Computed values

dolomite-type B2BaO6Sn, temperature: 300 K | r2SCAN | median free path (heat carriers) 27 nm | median speed (heat carriers) 2.6 km/s | median lifetime (heat carriers) 10 ps
TiMnIrSn (space group F-43m), at 600 K | r2SCAN | median free path (heat carriers) 11 nm | median speed (heat carriers) 2.4 km/s | median lifetime (heat carriers) 4.0 ps
Sm3TaO7 (space group C2221), at 600 K | r2SCAN | median free path (heat carriers) 16 nm | median speed (heat carriers) 2.8 km/s | median lifetime (heat carriers) 6.4 ps
AgMn3O8 (space group #12), temperature: 600 K | r2SCAN+U | median free path (heat carriers) 8.0 nm | median speed (heat carriers) 2.7 km/s | median lifetime (heat carriers) 2.8 ps
B2BiO6Sc (space group #148), temperature: 600 K | r2SCAN | median free path (heat carriers) 6.0 nm | median speed (heat carriers) 2.7 km/s | median lifetime (heat carriers) 2.5 ps
O3SrV (space group #11), temperature: 300 K | r2SCAN+U | median free path (heat carriers) 31 nm | median speed (heat carriers) 3.0 km/s | median lifetime (heat carriers) 8.7 ps
BaGa2S2Se2 (space group #66), temperature: 300 K | r2SCAN+rVV10 | median free path (heat carriers) 27 nm | median speed (heat carriers) 1.9 km/s | median lifetime (heat carriers) 14 ps
Se6TeTi2 (space group #12), temperature: 300 K | r2SCAN+rVV10 | median free path (heat carriers) 64 nm | median speed (heat carriers) 2.5 km/s | median lifetime (heat carriers) 26 ps